{"formula": "glassy (Al2O3)0.442(Li2O)0.221(SiO2)0.23(P2O5)0.106", "xc": "DFT-r2SCAN", "remark": "a learned potential made the glass", "static dielectric constant": 7.234}
{"formula": "NiPt3", "sg": "P4/mmm", "xc": "DFT-r2SCAN", "rms displacement along one axis at 0 K (Ni) [Å]": 0.040, "rms displacement along one axis at 0 K (Pt) [Å]": 0.029}
{"formula": "CaNdNi4P4", "sg": "P4/mmm", "xc": "DFT-r2SCAN", "volume [Å³/atom]": 14.4}
{"formula": "La2Sn5", "sg": "Cmmm", "xc": "DFT-r2SCAN", "nearest neighbours (Sn–Sn) [Å]": 3.02, "nearest neighbours (La–Sn) [Å]": 3.31}
{"formula": "AgScTe2O8", "sg": "Cmmm", "xc": "DFT-r2SCAN", "elastic constant (C44) [GPa]": 18.4, "elastic constant (C55) [GPa]": 95.2, "elastic constant (C66) [GPa]": 21.6}
{"formula": "MgScInGa", "sg": "Pmmm", "xc": "HSE12s", "lowest optical phonon at the zone centre (negative if imaginary) [cm⁻¹]": 112.7}
{"formula": "CaHfSb2", "sg": "R3m", "xc": "r²SCAN+rVV10", "field gradient Vzz (Ca) [×10²¹ V/m²]": -1.66, "field gradient's asymmetry (Ca)": 0.00, "quadrupole coupling size (Ca) [MHz]": 1.64, "highest NQR line (Ca) [MHz]": 0.352, "field gradient Vzz (Hf) [×10²¹ V/m²]": -7.80, "field gradient's asymmetry (Hf)": 0.00}
{"formula": "NbSi", "sg": "Cmcm", "xc": "DFT-r2SCAN", "formation energy [eV/atom]": -0.61}
{"formula": "Hf2AgAu", "sg": "P4mm", "xc": "DFT-r2SCAN", "electrons outside the atoms per formula unit": 0.12}
{"formula": "NiAs-type CrSb", "sg": "P63/mmc", "xc": "DFT-r2SCAN", "mean Bader basin volume (Cr) [Å³]": 13.0, "mean Bader basin volume (Sb) [Å³]": 28.8}
{"formula": "hcp Tm", "sg": "P63/mmc", "xc": "DFT-r2SCAN", "net moment without 4f moments [μB per formula unit]": 0.59, "magnetisation without 4f moments [T]": 0.23, "spin polarisation at Fermi level percent without 4f moments": -4}
{"formula": "glassy (HfO2)0.67(SrO)0.249(Lu2O3)0.081", "xc": "DFT-r2SCAN", "remark": "a learned potential made the glass", "static dielectric constant": 16.661}
{"formula": "B33 ZrPd", "xc": "DFT-r2SCAN", "elastic constant (C44) [GPa]": 74.9, "elastic constant (C55) [GPa]": 68.6, "elastic constant (C66) [GPa]": 9.0}
{"formula": "GdSiI", "sg": "P-3m1", "xc": "r²SCAN+rVV10", "barrier to sliding [meV/Å²]": 1.16, "barrier to sliding, at the harder gap if there are two [meV/Å²]": 1.16}
{"formula": "RbInZrBr6", "sg": "P-31c", "xc": "r²SCAN+rVV10", "quadrupole coupling size (In) [MHz]": 40.6, "highest NQR line (In) [MHz]": 6.77, "field gradient Vzz (Zr) [×10²¹ V/m²]": 0.162, "field gradient's asymmetry (Zr)": 0.00, "quadrupole coupling size (Zr) [MHz]": 0.691, "highest NQR line (Zr) [MHz]": 0.207}
{"formula": "NiRhAs6", "sg": "C2/m", "xc": "DFT-r2SCAN", "bulk modulus [GPa]": 114}
{"formula": "CeBS3", "sg": "Pna21", "case": "for T = 600 K", "xc": "DFT-r2SCAN", "frequency below which heat is carried in 100 nm grains (50%) [cm-1]": 42, "frequency below which heat is carried in 100 nm grains (90%) [cm-1]": 116}
{"formula": "ZrW6Mo5", "sg": "Immm", "xc": "DFT-r2SCAN", "absorption of a small sphere in water (400 to 700 nm) [μm²/μm³]": 10, "absorption of a small sphere in water (700 to 1350 nm) [μm²/μm³]": 4.1}
{"formula": "La3MgN", "sg": "Cmmm", "xc": "r²SCAN+rVV10", "mean Bader basin volume (La) [Å³]": 29.4, "mean Bader basin volume (Mg) [Å³]": 34.5, "mean Bader basin volume (N) [Å³]": 15.1}
{"formula": "cubic V3Si", "xc": "vdW-DF-cx", "spin moment of V [μB]": 0.00}
{"formula": "Ni9O14", "sg": "P-1", "xc": "r²SCAN+U", "volume [Å³/atom]": 10.2}
{"formula": "Y5Ru4Te5", "sg": "P4/n", "xc": "r²SCAN+rVV10", "shear modulus [GPa]": 40, "Young's modulus [GPa]": 106}
{"formula": "I-42d ZnGeP2(110) on F-43m GaP(110)", "xc": "DFT-HSE06", "remark": "not checked against measurements", "valence offset (film less substrate) [eV]": 0.11, "conduction offset (film less substrate) [eV]": -0.24}
{"formula": "YCuSn", "sg": "P4/nmm", "xc": "DFT-HSE06", "elastic constant C33 [GPa]": 130.9, "elastic constant C44 [GPa]": 36.98, "Poisson's ratio (Hill average)": 0.268, "longitudinal speed of sound in a polycrystal [km/s]": 4.457, "transverse speed of sound in a polycrystal [km/s]": 2.508, "elastic Debye temperature [K]": 295.8}